Computed values

PBEsol gives CrTaS4 in Cmmm (+1.5% [010] uniaxial strain) a longest Cr–X distance (X = first-shell neighbor) of 2.414 Å and an average lateral strain of -0.212 %.
PBE predicts that ZnGeN2 in R-3m has a lowest zone-center optical phonon frequency (negative if imaginary) of 96.05 cm⁻¹.
PBEsol gives zinc-blende AlAs in F-43m a compression modulus of 72 GPa. Experiment gives it a bulk modulus of 77 GPa (zincblende).
Vashishta (force field) gives alpha-quartz SiO2 in P3121 (-1.5% biaxial strain in the (0001) plane) an E(ε) − E(0) of 1.344 meV per atom and an average of the two in-plane principal stresses (tension taken as positive) of -1.169 GPa.
RPBE predicts that fluorite-type CoSi2 in Fm-3m (-3% uniaxial strain along [001], other dimensions held) has a density of states N(E) averaged over approximately E_F ± 0.2 eV of 0.344 states/eV per atom, an average Fermi velocity of 7.381 10⁵ m/s, a direction-averaged Drude plasma frequency of 6.409 eV, a bare in-plane plasma frequency ω_p,ab of 6.478 eV, an intraband plasma energy for polarisation parallel to the c axis of 6.267 eV and a product of resistivity and electron mean free path, averaged over directions of 9.246 10⁻¹⁶ Ω m². Experiment gives unstrained CoSi2 (Fm-3m) a plasma energy of 5.8 eV (optical).
PBEsol predicts that Ta2NbB6 in R-3m (remark: doubtful) has a density of states N(E) averaged over approximately E_F ± 0.4 eV of 0.312 states/eV per atom.
GW (G0W0@PBE) gives wurtzite ZnO a theoretical band gap of 1.86 eV. In the lab, ZnO (P63mc) shows a band gap of 3.34 eV.
r²SCAN+rVV10 gives Mo2S3 in P21/m a ΔH_f of -0.84 eV atom⁻¹. In experiments on it, the formation enthalpy is -0.843 eV/atom (monoclinic, 298 K).
PBE predicts that fcc Cu (uniaxial strain ∥ [111]: +3%, transverse dimensions constant) has a density of states N(E) averaged over approximately E_F ± 0.2 eV of 0.296 states/eV per atom, an average Fermi velocity of 11.19 10⁵ m/s, a direction-averaged Drude plasma frequency of 8.973 eV, a bare in-plane plasma frequency ω_p,ab of 8.991 eV, an intraband plasma energy for polarisation parallel to the c axis of 8.937 eV and a product of resistivity and electron mean free path, averaged over directions of 6.886 10⁻¹⁶ Ω m². Experiment gives unstrained Cu (Fm-3m) a plasma energy of 8.4 eV (300 K, infrared Drude fit) and a plasma energy of 9.3 eV (optical constants).
PBEsol predicts that WAlN2 in P3m1 has a lowest zone-center optical phonon frequency (negative if imaginary) of 172.3 cm⁻¹.
r2SCAN gives Zn(SeCN)2 in P212121 a net magnetization of 0.00 μ_B/atom.
r2SCAN predicts that ThSn2O6 in C2/m has a theoretical band gap of 3.54 eV.
vdW-DF-cx predicts that GeBi2Sb2I2 in R-3m (remark: doubtful: the gap is so narrow that the bands may be inverted) has a reciprocal of the direction-averaged inverse hole effective mass of 0.040 m_0.
r²SCAN+U predicts that Mn2FeO3 in C2/c has a crystallographic density D_x of 5.52 g/cm³ and a signed distance to the hull of all other phases (positive above) of 16 meV per atom.
r²SCAN+U predicts that Rb3Mn2F7 in I4/mmm has a crystallographic density D_x of 4.13 g/cm³ and a signed distance to the hull of all other phases (positive above) of -1 meV per atom.
LDA predicts that hcp Zn in P63/mmc (8 GPa) (remark: doubtful) has an average Fermi velocity of 14.30 10⁵ m/s.